Calculated properties

Compound & Space group & Theory & Result \\
\hline
AuPaBr6 & P-1 & r²SCAN+rVV10 & principal EFG component V_zz at the Pa site 27.4 ×10²¹ V/m²; η of the EFG at Pa 0.28 \\
Ti3GaC & No. 12 & DFT-r2SCAN & principal EFG component V_zz at the Ga site 7.85 ×10²¹ V/m²; η of the EFG at Ga 0.56; unsigned quadrupole coupling constant (QCC) of Ga 32.5 MHz; highest-frequency Ga NQR line 17.0 MHz; principal EFG component V_zz at the C site 0.27 ×10²¹ V/m²; η of the EFG at C 0.43 \\
SrYb4Si5O17 & No. 11 & DFT-r2SCAN & principal EFG component V_zz at the Sr site 7.05 ×10²¹ V/m²; η of the EFG at Sr 0.60; unsigned quadrupole coupling constant (QCC) of Sr 52.0 MHz; highest-frequency Sr NQR line 8.40 MHz \\
TaRh4Zn3 & No. 123 & DFT-r2SCAN & principal EFG component V_zz at the Ta site -1.20 ×10²¹ V/m²; η of the EFG at Ta 0.00; unsigned quadrupole coupling constant (QCC) of Ta 92.3 MHz; highest-frequency Ta NQR line 19.8 MHz; principal EFG component V_zz at the Rh site -3.70 ×10²¹ V/m²; η of the EFG at Rh 0.60 \\
Fr2KNbTe4 & No. 121 & r²SCAN+rVV10 & principal EFG component V_zz at the Fr site -22.6 ×10²¹ V/m²; η of the EFG at Fr 0.58; principal EFG component V_zz at the K site -2.31 ×10²¹ V/m²; η of the EFG at K 0.00; unsigned quadrupole coupling constant (QCC) of K 3.37 MHz; highest-frequency K NQR line 1.69 MHz \\
Ti2NbAlC & No. 123 & DFT-r2SCAN & principal EFG component V_zz at the C site 0.51 ×10²¹ V/m²; η of the EFG at C 0.00 \\
TlSr5I5 & No. 12 & r²SCAN+rVV10 & principal EFG component V_zz at the Tl site 10.9 ×10²¹ V/m²; η of the EFG at Tl 0.23 \\
MgInGaO4 & No. 160 & DFT-r2SCAN & principal EFG component V_zz at the Mg site 0.48 ×10²¹ V/m²; η of the EFG at Mg 0.00; unsigned quadrupole coupling constant (QCC) of Mg 2.30 MHz; highest-frequency Mg NQR line 0.689 MHz; principal EFG component V_zz at the In site 8.42 ×10²¹ V/m²; η of the EFG at In 0.00 \\
K2PbVCl6 & No. 2 & r²SCAN+U+rVV10 & principal EFG component V_zz at the V site 0.152 ×10²¹ V/m²; η of the EFG at V 0.63; unsigned quadrupole coupling constant (QCC) of V 0.192 MHz; highest-frequency V NQR line 0.039 MHz \\
Y5Cu2Ag & No. 140 & DFT-r2SCAN & principal EFG component V_zz at the Cu site 3.50 ×10²¹ V/m²; η of the EFG at Cu 0.77; unsigned quadrupole coupling constant (QCC) of Cu 18.6 MHz; highest-frequency Cu NQR line 10.2 MHz \\
TlIr2F11 & No. 72 & DFT-r2SCAN & principal EFG component V_zz at the Tl site -3.56 ×10²¹ V/m² \\
La3Pd3Ga & No. 12 & DFT-r2SCAN & principal EFG component V_zz at the Ga site 4.62 ×10²¹ V/m²; η of the EFG at Ga 0.16; unsigned quadrupole coupling constant (QCC) of Ga 19.1 MHz; highest-frequency Ga NQR line 9.58 MHz \\